Calculated properties

[PET-OMat-S+D3(BJ) (machine-learned potential)] InGaSb2 (Cm, monoclinic): unit cell volume = 764.3 Å³, number of formula units Z = 6
[r²SCAN+rVV10] Cm6OsBr10 (P-1, triclinic): unit cell volume = 556.6 Å³, number of atoms in the cell = 17, volume per atom = 32.74 Å³